Calculated properties

crystal & symmetry & system & functional & result \\
\hline
LaPt$_2$Mg$_2$ & P4/mmm, No. 123 & - & DFT-HSE06 & electronic density of states near the Fermi level (within about 0.2 eV) 0.424 states/eV per atom \\
CaIrGaSn & Cmc2$_1$, No. 36 & under 1.5 GPa & HSE12s+SOC & electronic density of states near the Fermi level (within about 0.2 eV) 0.383 states/eV per atom \\
NiSn$_4$ & I4/mmm, No. 139 & biaxial ε$_∥$ = +1.2%, (001) plane & SCAN & electronic density of states near the Fermi level (within about 0.2 eV) 0.475 states/eV per atom \\
Nb$_2$Ta & C2/m, No. 12 & +0.5% [100] uniaxial strain & MS1 & electronic density of states near the Fermi level (within about 0.2 eV) 1.413 states/eV per atom; Fermi velocity averaged over the Fermi surface 4.768 10⁵ m/s; strain energy per atom 0.168 meV/atom; σ$_{uniaxial}$ (tensile > 0) 0.599 GPa \\
VPd (100) & P4/nmm, No. 129 & 4.6-Å-thick slab & DFT-r2SCAN & electronic density of states near the Fermi level (within about 0.2 eV) 0.617 states/eV per atom \\
ordered Hf$_{1.5}$Ti$_{0.5}$Ni$_3$ & Amm2, No. 38 & - & DFT (LDA) & electronic density of states near the Fermi level (within about 0.2 eV) 0.630 states/eV per atom \\
VTi$_2$SiC$_4$ & P3m1, No. 156 & - & AM05 & electronic density of states near the Fermi level (within about 0.2 eV) 0.355 states/eV per atom \\
Cr4Mo & R-3m & - & DFT-r2SCAN & electronic density of states near the Fermi level (within about 0.2 eV) 0.637 states/eV per atom \\
Ni$_3$Ge$_4$ & R-3m, No. 166 & at the lattice parameters of Ir$_3$Ge$_4$ & DFT-r2SCAN & electronic density of states near the Fermi level (within about 0.2 eV) 0.498 states/eV per atom \\
Rh$_3$Co$_4$Pt & Pmm2, No. 25 & - & DFT-r2SCAN & electronic density of states near the Fermi level (within about 0.2 eV) 0.855 states/eV per atom; degree of spin polarisation around E$_F$ -36.58 %; largest atomic spin magnetic moment 2.123 μB \\
LaY$_2$RhPd$_2$Sn$_3$ & Amm2, No. 38 & - & DFT-PBEsol & electronic density of states near the Fermi level (within about 0.2 eV) 0.504 states/eV per atom \\
AuNi2InSn4 & P-3m1 & +0.5% biaxial strain in the (11-20) plane & DFT-HSE06 & electronic density of states near the Fermi level (within about 0.2 eV) 0.360 states/eV per atom; strain energy per atom 0.578 meV/atom; mean in-plane stress σ$_∥$ (positive = tensile) 0.824 GPa \\
In5N2PAs2 & R3m & +2.4% biaxial strain in the (0001) plane, other dimensions held & r2SCAN+SOC & electronic density of states near the Fermi level (within about 0.2 eV) 0.076 states/eV per atom \\
BeZnSnPbBi$_4$ & I-4, No. 82 & - & vdW-DF2 & electronic density of states near the Fermi level (within about 0.2 eV) 0.271 states/eV per atom \\
SbS$_2$H & R3m, No. 160 & - & HSE12s+SOC & electronic density of states near the Fermi level (within about 0.2 eV) 0.558 states/eV per atom; Fermi velocity averaged over the Fermi surface 4.798 10⁵ m/s \\
YCu$_2$Sn$_2$ & P4/nmm, No. 129 & - & WC & electronic density of states near the Fermi level (within about 0.2 eV) 0.314 states/eV per atom \\
SrAgIn$_2$Ge & I4mm, No. 107 & - & r2SCAN+SOC & electronic density of states near the Fermi level (within about 0.2 eV) 0.209 states/eV per atom \\
Ba2AuIn3 & Cm & +3% biaxial strain in the (001) plane & DFT-r2SCAN & electronic density of states near the Fermi level (within about 0.2 eV) 0.655 states/eV per atom; strain energy per atom 11.18 meV/atom; mean in-plane stress σ$_∥$ (positive = tensile) 1.842 GPa \\
NiZnGa & Imma, No. 74 & - & DFT-PBEsol & electronic density of states near the Fermi level (within about 0.2 eV) 0.357 states/eV per atom; Voigt–Reuss–Hill shear modulus 56.71 GPa; polycrystalline Young's modulus (Hill) 146.9 GPa; isotropic Poisson ratio (VRH) 0.295; longitudinal acoustic velocity (polycrystalline average) 5.158 km/s; isotropic aggregate V$_S$ 2.780 km/s \\
NiAs-type IrSn & P6$_3$/mmc, No. 194 & under 3 GPa & DFT-r2SCAN & electronic density of states near the Fermi level (within about 0.2 eV) 0.364 states/eV per atom; Fermi velocity averaged over the Fermi surface 8.360 10⁵ m/s \\
Hf3Nb3Pt2 & Pmm2 & -1.5% uniaxial strain along [010] & AM05 & electronic density of states near the Fermi level (within about 0.2 eV) 0.654 states/eV per atom \\
Ni4CdSb & C2/m & - & r2SCAN+rVV10 & electronic density of states near the Fermi level (within about 0.2 eV) 0.692 states/eV per atom \\
Ga$_5$N$_2$P$_2$As & R3m, No. 160 & - & TM & electronic density of states near the Fermi level (within about 0.2 eV) 0.055 states/eV per atom \\
Ba$_2$TiSTe$_2$Se & Immm, No. 71 & - & DFT-HSE06 & electronic density of states near the Fermi level (within about 0.2 eV) 0.023 states/eV per atom \\